First-principles data

- MgO, substitutional Ga on the Mg site complexed with substitutional N on the O site: HSE06 binding energy (positive if they attract) (Fermi level at mid-gap) 1.18 eV, binding energy (positive if they attract) (Fermi level at the conduction band's bottom) -0.12 eV, binding energy (positive if they attract) (between neutral defects) 4.65 eV
- AlCo4Fe4MnTi3Si3 (space group P4/mmm): r2SCAN formation energy -0.53 eV per atom
- TiGeO4 (space group P2_1/c), p-type conduction: r²SCAN + spin-orbit coupling highest power factor over relaxation time (300 K) 5.4 ×10¹⁰ W/(m K² s), highest power factor over relaxation time (600 K) 14 ×10¹⁰ W/(m K² s), highest power factor over relaxation time (900 K) 25 ×10¹⁰ W/(m K² s)
- InAu4MgSc2 (space group R-3m): r2SCAN shear modulus 33.4 GPa, Young's modulus 90.9 GPa, Poisson ratio 0.36, density 11.2 g/cm³, hydrostatic bulk modulus 110 GPa, universal anisotropy index 1.7
- HgZnSe (88.6% Hg) (space group F-43m), randomly mixed alloy: HSE06 calculated band gap with spin-orbit coupling 0.00 eV, calculated gap bowing 0.29 eV
- UK2O4 (space group I4/mmm), (001) slab, t_film = 19.8 Å: r2SCAN calculated smallest direct gap 2.244 eV
- Zn8LaCa3 (space group R3m): r2SCAN unscreened plasma energy of free electrons 4.17 eV, least unscreened plasma energy over polarisations 3.86 eV, lowest plasmon 11.63 eV, plasmonic quality −ε1/ε2 at 633 nm 1.3, sunlight absorbed by an opaque piece 27 %, daylight through a 10 nm film 31 %
- Zn2V3 (space group I4/mmm), +1% axial strain in the [110] direction: r2SCAN mean transverse strain -0.531 %